First-principles data

| Crystal | Symmetry | Case | Functional | Result | expt. |
|---|---|---|---|---|---|
| Ti4CN3 | Pmmm | on the lattice of Zr4CN3 | PBEsol+DMFT | γ 14.136 mJ/(mol K²) | - |
| Hf4Co3Ni | R-3m | - | r²SCAN | energy above the hull (EAH) 48 meV atom⁻¹; crystal binding energy relative to isolated atoms 5.92 eV per atom; DOS at the Fermi level 0.61 per eV per atom; bare Sommerfeld coefficient 11.52 mJ/(mol K²); density 12.4 g/cm³; spin-orbit-corrected formation energy per atom -0.396 eV per atom | - |
| Zn2SiO4 | R-3 | - | r²SCAN | S_vib at 50 K 9.1 J/(mol K); S_vib at 100 K 34.3 J/(mol K); S_vib at 200 K 86.1 J/(mol K); S_vib at 298 K 129.5 J/(mol K); S_vib at 600 K 228.2 J/(mol K); S_vib at 1000 K 311.5 J/(mol K) | standard entropy 131.4 J/(mol K) (hexagonal, 298 K) |
| Rb2Se2 | P-62m | - | r2SCAN+rVV10 | S_vib at 50 K 44.8 J/(mol K); S_vib at 100 K 97.2 J/(mol K); S_vib at 200 K 160.0 J/(mol K); S_vib at 298 K 198.8 J/(mol K); S_vib at 600 K 267.6 J/(mol K); S_vib at 1000 K 318.4 J/(mol K) | - |
| Mg6Se5S | C2/m | - | r2SCAN+rVV10, harmonic | high-to-low edge ratio of the lowest-lying vibrational band gap at the r2SCAN level (1 if no gap opens) 1; zero-point energy (r2SCAN) 33.3 meV atom⁻¹; harmonic vibrational entropy at 298 K from r2SCAN 374 J/(mol K) | - |
| LaRhPt | Imma | - | PBEsol+DMFT | γ 5.907 mJ/(mol K²) | - |
| Sn4FeAl2O | P-3m1 | - | PBEsol+DMFT | γ 26.520 mJ/(mol K²) | - |
| HfWO5 | P-1 | - | PET-MAD, harmonic, at constant volume, on a structure that the potential relaxed and DFT didn't | harmonic heat capacity at 298 K by a learned potential 130.9 J/(mol K) | - |
| Y2Ir4InSi3 | P-4m2 | - | r²SCAN | energy above the hull (EAH) 91 meV atom⁻¹; crystal binding energy relative to isolated atoms 6.27 eV per atom; DOS at the Fermi level 0.57 per eV per atom; bare Sommerfeld coefficient 13.4 mJ/(mol K²); density 10.85 g/cm³; spin-orbit-corrected formation energy per atom -0.947 eV per atom | - |
| LaRuSi2 | Cmcm | - | PBEsol+DMFT | γ 4.504 mJ/(mol K²) | - |
| TaNiCuAl | F-43m | - | PET-OMAD-S (machine-learned potential) | lowest zone-center optical phonon frequency (negative if imaginary) 137.4 cm^-1; average linear thermal expansion coefficient at 300 K 11.50 ppm/K; heat-capacity-weighted average of the mode Grüneisen parameters at 300 K 2.064; molar heat capacity at constant pressure and 300 K 95.36 J/(mol K); S(298.15 K) 137.52 J/(mol K) | - |
| CaCuTeF | P4/nmm | - | r²SCAN | S_vib at 50 K 21.6 J/(mol K); S_vib at 100 K 56.8 J/(mol K); S_vib at 200 K 111.6 J/(mol K); S_vib at 298 K 148.0 J/(mol K); S_vib at 600 K 216.0 J/(mol K); S_vib at 1000 K 266.4 J/(mol K) | - |
| YSnSbO6 | P312 | - | a learned potential, quasi-harmonic to first order, at constant pressure, without any electrons' part, on a structure that the potential relaxed and DFT didn't | MLIP-predicted specific heat at constant pressure at 300 K 166.5 J/(mol K) | - |
| TiVC2 | P-6m2 | - | PET-OMAD-S (machine-learned potential) | S(298.15 K) 52.52 J/(mol K) | - |
| ZrPd8Cu2 | C2/m | - | r²SCAN | energy above the hull (EAH) 25 meV atom⁻¹; crystal binding energy relative to isolated atoms 4.57 eV per atom; DOS at the Fermi level 0.40 per eV per atom; bare Sommerfeld coefficient 10.3 mJ/(mol K²); density 10.89 g/cm³ | - |
| V6NiGa | Pm-3 | - | PBEsol+DMFT | γ 60.128 mJ/(mol K²) | - |